Computed values

Q: What does r²SCAN give for W4MoGe3 (I4/mcm)?
A: The N(E) within ~0.4 eV of EF is 0.563 states/eV per atom, the shear modulus (VRH average) is 103.3 GPa, the Young's modulus E in the Hill approximation is 272.8 GPa, the single-crystal elastic constant C11 is 410.6 GPa, the single-crystal elastic constant C12 is 207.3 GPa and the single-crystal elastic constant C13 is 166.8 GPa.

Task: estimate the r2SCAN+rVV10 result for indium gallium oxide glass (Ga/(In+Ga) = 0.2) (remark: a learned potential made the glass).
Answer: harmonic vibrational heat capacity per unit mass at 500 K 0.436 J/g·K and harmonic vibrational heat capacity per unit mass at 600 K 0.449 J/g·K